Simulation summary

| formula | symmetry | theory | result |
|---|---|---|---|
| Be4NiO5 | Pmn21 | r2SCAN+U | volume of the conventional unit cell 588.8 Å³; number of formula units Z 8; volume per atom 7.360 Å³ |
| KGaOS | Pmm2 | DFT-LDA | volume of the conventional unit cell (Z = 1) 78.69 Å³ |
| ZrNbGe | I4/mmm | r2SCAN+SOC | volume of the conventional unit cell (12 atoms) 223.6 Å³ |
| Si4SnGe3 | Pm-3m | DFT (PBEsol) | volume of the conventional unit cell (8 atoms) 148.5 Å³; volume per atom 18.56 Å³ |
| RuNiCu | Imm2 | r2SCAN meta-GGA | volume of the conventional unit cell 71.74 Å³; number of formula units Z 2; volume per atom 11.96 Å³ |
| CoI3 | C2/m | DFT-LDA | volume of the conventional unit cell 437.5 Å³; number of formula units Z 4 |
| SrBiCoRuO6 | Pc | r2SCAN+U | volume of the conventional unit cell 248.0 Å³; number of formula units Z 2 |
| Ti4ZnBi2 | I4/mcm | r2SCAN meta-GGA | volume of the conventional unit cell (28 atoms) 565.9 Å³ |